DFT results

Formula & Space group & Case & Functional & Result \\
\hline
MnHPO3 & R-3 & double counting: following, kelvin: 600 & PBEsol+DMFT at 600 K & magnetic ions' share of the states at the poorer edge of the gap by DMFT, taken as 0 if there is no gap or a wide band sets it 63 %; mean lasting moment of the Mn atoms by DMFT 4.9 μB \\
Fe4CuAl8 & I4/mmm & double counting: fixed, kelvin: 600 & PBEsol+DMFT at 600 K with a fixed double counting & magnetic ions' share of the states at the poorer edge of the gap by DMFT, taken as 0 if there is no gap or a wide band sets it 0.0 % \\